First-principles data

## Fr2OsCl6 [Fm-3m]
HSE results
calculated minimum direct energy gap: 1.60 eV

## CdGaAsS [R3m]
r2SCAN + SOC results
remark: The undoped crystal's own electrons and holes change the coefficient by 10 μV/K or more up to 10¹⁸ per cm³ at 900 K, and the second set's often at heavier doping and lower temperature too. Those values hang on the gap, and on giving electrons and holes the same relaxation time. r2SCAN usually makes a gap too narrow. HSE06 gives these bands a gap of 1.30 eV
intrinsic electrical conductivity in the a direction divided by the relaxation time at 600 K: 0.00044 ×10¹⁸ per Ω m s
intrinsic electrical conductivity in the a direction divided by the relaxation time at 900 K: 0.016 ×10¹⁸ per Ω m s
σc/τ (undoped, 600 K): 0.00024 ×10¹⁸ per Ω m s
σc/τ (undoped, 900 K): 0.0091 ×10¹⁸ per Ω m s

## HfV6Ge6 [P6/mmm]
r²SCAN results
interband contribution to ε2 at 0.5 eV: 55
interband contribution to ε2 at 0.75 eV: 54
interband contribution to ε2 at 1 eV: 37
interband contribution to ε2 at 1.25 eV: 34
interband contribution to ε2 at 1.5 eV: 28
interband contribution to ε2 at 2 eV: 19

## chalcopyrite CdSiAs2, Si-on-As antisite
r2SCAN with HSE06 band edges results
number of unpaired electrons per defect of charge 0: 1
number of unpaired electrons per defect of charge -1: 0.00